First-principles data

formula	symmetry	case	functional	remark	result
orthorhombic nickel platinum oxide (NiPtO4)	Cmmm, orthorhombic	at 600 K	r²SCAN+U	-	median group velocity of heat-carrying phonons along the direction of highest thermal conductivity 3.1 km s⁻¹; median lifetime of the phonons responsible for heat conduction along the easiest heat-flow direction 7.2 ps
monoclinic Ba3Er2Cu2PtO10	C2/m, monoclinic	-	r²SCAN+U	-	maximum atomic-sphere spin moment excluding 4f moments 0.63 Bohr magnetons
tetragonal yttrium titanium niobium germanide (Y2TiNbGe2)	P-4m2, tetragonal	-	DFT-PBEsol	without LO-TO splitting	highest-frequency Γ mode without LO–TO splitting 278 cm⁻¹
orthorhombic ZnTe2O5	Pbcn, orthorhombic	-	DFT-r2SCAN	-	C44 28.8 GPa; C55 44.0 GPa; C66 30.8 GPa